DFT results

- FeMnLaC₂ [I4̄m2]: DFT (r2SCAN) bulk modulus 161 GPa
- Sn₂Be₂AsP₃ [C2]: DFT (r2SCAN) electron mass (at 2° from c) 0.25 m_e, electron mass (along b) 0.25 m_e, electron mass (at 2° from the normal to the bc plane) 1.9 m_e
- zinc-blende magnesium selenide, under biaxial strain of +2.4% in the (111) plane: DFT (r2SCAN) lowest optical phonon at the zone centre (negative if imaginary) 258.0 cm⁻¹, mean electronic relative permittivity 4.247, long-wavelength refractive index (mean over directions) 2.061, birefringence (extraordinary less ordinary index) -0.011 [observed: unstrained MgSe (rock salt, Fm-3m): refractive index = 2.44 (at 589 nm); unstrained MgSe (rock-salt, Fm-3m): electronic permittivity = 5.95]
- TiBa₂S₄ [Pnma], interstitial H atom: DD-RSH-CAM transition level above valence band (+1/0) 2.13 eV, transition level below conduction band (+1/0) 1.45 eV, transition level above valence band (0/-1) 2.59 eV